DFT results

r2SCAN+rVV10 run on Li6GeI8 (space group Fm-3m) finished: calculated energy band gap = 2.84 eV
r²SCAN run on Rh2Zn3Ga2 (space group C2/m, #12) finished: Drude plasma energy ħΩ_p = 4.36 eV, rms electron group velocity at E_F = 6.28 ×10⁵ m/s, interconnect figure of merit ρλ = 16.8 ×10⁻¹⁶ Ω m², lowest free-carrier plasma energy = 3.28 eV, maximum plasma energy ħω_p = 5.15 eV, figure of merit ρλ along the optimal transport axis = 12.2 ×10⁻¹⁶ Ω m²
r2SCAN + SOC run on Ba2GeAs2 (space group P21/c, #14) (remark: The undoped crystal's own electrons and holes change the coefficient by 10 μV/K or more up to 10¹⁸ per cm³ at 600 K and up to 10¹⁹ at 900 K, and the second set's often at heavier doping and lower temperature too. Those values, of which some even have their sign reversed, hang on the gap, and on giving electrons and holes the same relaxation time. r2SCAN usually makes a gap too narrow. HSE06 gives these bands a gap of 0.91 eV) finished: n_i at 600 K = 1.7e+17 cm⁻³, n_i at 900 K = 3.1e+18 cm⁻³
r2SCAN+D3(BJ) run on Na2AgNbO4 (space group I-42m) finished: lowest zone-centre optic mode frequency (negative when imaginary) = 51.09 1/cm, orientationally averaged electronic relative permittivity ε_r,∞ = 3.192, isotropically averaged refractive index n(λ → ∞) = 1.786, refractive index difference n_e − n_o = -0.194